{"formula": "NbCo", "sg": "R-3m", "xc": "PBEsol+SOC", "remark": "doubtful: it includes the strain energy of another functional's geometry", "E − E(Pmma) [meV per atom]": 394.9}